DFT results

Al₂PdNi in P4/mmm | r²SCAN | electrons per atom (filled shells, Ni 3d) 9.0 | band centre from the Fermi level (filled shells, Ni 3d) -2.10 eV | electrons per atom (filled shells, Pd 4d) 9.4 | band centre from the Fermi level (filled shells, Pd 4d) -4.54 eV | electrons per atom (filled shells, Al 3p) 2.3 | band centre from the Fermi level (filled shells, Al 3p) -4.43 eV
Sn₅P₆O₂₄ in R3̄ | r²SCAN | electrons per atom (filled shells, Sn 5s) 0.9 | band centre from the valence band top (filled shells, Sn 5s) -6.10 eV | electrons per atom (filled shells, Sn 5p) 0.9 | band centre from the valence band top (filled shells, Sn 5p) -5.58 eV | electrons per atom (filled shells, P 3p) 1.0 | band centre from the valence band top (filled shells, P 3p) -5.37 eV
MoAs in P-6m2 | r²SCAN | electrons per atom (filled shells, Mo 4d) 5.5 | band centre from the Fermi level (filled shells, Mo 4d) -2.99 eV | electrons per atom (filled shells, As 4s) 1.5 | band centre from the Fermi level (filled shells, As 4s) -12.35 eV | electrons per atom (filled shells, As 4p) 3.4 | band centre from the Fermi level (filled shells, As 4p) -4.68 eV
GaTa₄Ge in P4/mcc | r²SCAN | electrons per atom (filled shells, Ge 4s) 1.2 | band centre from the Fermi level (filled shells, Ge 4s) -10.32 eV | electrons per atom (filled shells, Ge 4p) 2.9 | band centre from the Fermi level (filled shells, Ge 4p) -4.58 eV
Rh₆CaSi₃As in P6̄m2 | r²SCAN | electrons per atom (filled shells, Rh 4d) 8.4 | band centre from the Fermi level (filled shells, Rh 4d) -2.91 eV | electrons per atom (filled shells, Si 3p) 2.7 | band centre from the Fermi level (filled shells, Si 3p) -4.10 eV | electrons per atom (filled shells, As 4s) 1.5 | band centre from the Fermi level (filled shells, As 4s) -12.89 eV
MgBaK₂Sb₂ in Pmc2₁ | r2SCAN+rVV10 | electrons per atom (filled shells, Sb 5p) 4.9 | band centre from the valence band top (filled shells, Sb 5p) -1.10 eV
Al₉Rh₃Mg₂ in C2/c | r²SCAN | electrons per atom (filled shells, Rh 4d) 8.6 | band centre from the Fermi level (filled shells, Rh 4d) -3.25 eV | electrons per atom (filled shells, Al 3p) 2.3 | band centre from the Fermi level (filled shells, Al 3p) -3.78 eV
CaCo2PtSi2 in Imma | r²SCAN | electrons per atom (filled shells, Co 3d) 8.1 | band centre from the Fermi level (filled shells, Co 3d) -1.77 eV | electrons per atom (filled shells, Pt 5d) 9.1 | band centre from the Fermi level (filled shells, Pt 5d) -4.22 eV | electrons per atom (filled shells, Si 3p) 3.1 | band centre from the Fermi level (filled shells, Si 3p) -4.40 eV
ZnFe₃Mn₂ in P4/mmm | r²SCAN | electrons per atom (filled shells, Mn 3d) 5.7 | band centre from the Fermi level (filled shells, Mn 3d) -2.78 eV | electrons per atom (filled shells, Fe 3d) 6.8 | band centre from the Fermi level (filled shells, Fe 3d) -2.80 eV | electrons per atom (filled shells, Zn 3d) 10 | band centre from the Fermi level (filled shells, Zn 3d) -7.63 eV
CrLa₂BaO₅ in Immm | r2SCAN+U | electrons per atom (filled shells, Ba 5p) 5.9 | band centre from the valence band top (filled shells, Ba 5p) -14.44 eV | electrons per atom (filled shells, La 5d) 1.2 | band centre from the valence band top (filled shells, La 5d) -4.86 eV | electrons per atom (filled shells, La 4f) 0.2 | band centre from the valence band top (filled shells, La 4f) -4.06 eV
C₁₆H₈O₃ in P1̄ | r2SCAN+rVV10 | electrons per atom (filled shells, C 2p) 2.7 | band centre from the valence band top (filled shells, C 2p) -4.92 eV | electrons per atom (filled shells, H 1s) 0.7 | band centre from the valence band top (filled shells, H 1s) -5.84 eV | electrons per atom (filled shells, O 2p) 4.4 | band centre from the valence band top (filled shells, O 2p) -4.40 eV
KRbGeS₃ in C2/m | r2SCAN+rVV10 | electrons per atom (filled shells, Ge 4p) 2.2 | electrons per atom (filled shells, S 3p) 4.9 | band centre from the valence band top (filled shells, S 3p) -1.42 eV
FeCm₄OS₆ in P6₃mc | r²SCAN | electrons per atom (filled shells, O 2p) 4.8 | band centre from the valence band top (filled shells, O 2p) -4.39 eV | electrons per atom (filled shells, S 3p) 4.7 | band centre from the valence band top (filled shells, S 3p) -2.86 eV
PdIrHf₂ in C2/m | r²SCAN | electrons per atom (filled shells, Hf 5d) 2.9 | band centre from the Fermi level (filled shells, Hf 5d) -2.79 eV | electrons per atom (filled shells, Ir 5d) 7.9 | band centre from the Fermi level (filled shells, Ir 5d) -3.38 eV | electrons per atom (filled shells, Pd 4d) 9.2 | band centre from the Fermi level (filled shells, Pd 4d) -3.82 eV
BiY₃Na₄Te₈ in R3̄m | r2SCAN+rVV10 | electrons per atom (filled shells, Te 5p) 4.8 | band centre from the valence band top (filled shells, Te 5p) -1.64 eV
Cr₉Sr₆O₂S₂₂ in R3̄ | r²SCAN | electrons per atom (filled shells, Cr 3d) 4.5 | band centre from the Fermi level (filled shells, Cr 3d) -2.43 eV | electrons per atom (filled shells, O 2p) 4.9 | band centre from the Fermi level (filled shells, O 2p) -4.54 eV | electrons per atom (filled shells, S 3p) 4.7 | band centre from the Fermi level (filled shells, S 3p) -2.83 eV
Y₂GeMoO₈ in I4̄ | r²SCAN | electrons per atom (filled shells, Y 4d) 1.1 | band centre from the valence band top (filled shells, Y 4d) -2.99 eV | electrons per atom (filled shells, Ge 4s) 0.6 | band centre from the valence band top (filled shells, Ge 4s) -6.26 eV | electrons per atom (filled shells, Ge 4p) 0.9 | band centre from the valence band top (filled shells, Ge 4p) -3.35 eV
Fe₂Y₅Se₂ in Cmcm | r²SCAN | electrons per atom (filled shells, Y 4d) 2.1 | band centre from the Fermi level (filled shells, Y 4d) -2.02 eV | electrons per atom (filled shells, Fe 3d) 6.8 | band centre from the Fermi level (filled shells, Fe 3d) -2.18 eV | electrons per atom (filled shells, Se 4p) 4.7 | band centre from the Fermi level (filled shells, Se 4p) -4.59 eV
ZnSrOTe in Cmc2₁ | r²SCAN | electrons per atom (filled shells, Te 5p) 5.3 | band centre from the valence band top (filled shells, Te 5p) -1.58 eV
Yb₈Si₁₁ in Imm2 | r²SCAN | electrons per atom (filled shells, Yb 5d) 2.0 | band centre from the Fermi level (filled shells, Yb 5d) -3.37 eV | electrons per atom (filled shells, Yb 4f) 13.7 | band centre from the Fermi level (filled shells, Yb 4f) -0.34 eV | electrons per atom (filled shells, Si 3p) 2.8 | band centre from the Fermi level (filled shells, Si 3p) -3.27 eV
Ca3AgIn3Si2 in P-62m | r²SCAN | electrons per atom (filled shells, Si 3p) 3.5 | band centre from the Fermi level (filled shells, Si 3p) -2.36 eV
Cu₅Sr₂Si₃ in Ibam | r²SCAN | electrons per atom (filled shells, Cu 3d) 9.7 | band centre from the Fermi level (filled shells, Cu 3d) -3.28 eV | electrons per atom (filled shells, Si 3p) 3.6 | band centre from the Fermi level (filled shells, Si 3p) -2.77 eV
PuLi₂NaCl₆ in R3 | r2SCAN+U | electrons per atom (filled shells, Pu 6d) 1.8 | electrons per atom (filled shells, Pu 5f) 5.2 | band centre from the valence band top (filled shells, Pu 5f) -0.55 eV | electrons per atom (filled shells, Cl 3p) 5.5 | band centre from the valence band top (filled shells, Cl 3p) -2.70 eV
ZrCs₂As₂O₆ in P3̄m1 | r²SCAN | electrons per atom (filled shells, Cs 5p) 5.9 | band centre from the valence band top (filled shells, Cs 5p) -7.75 eV | electrons per atom (filled shells, Zr 4d) 1.7 | band centre from the valence band top (filled shells, Zr 4d) -3.92 eV | electrons per atom (filled shells, As 4s) 1.2 | band centre from the valence band top (filled shells, As 4s) -6.84 eV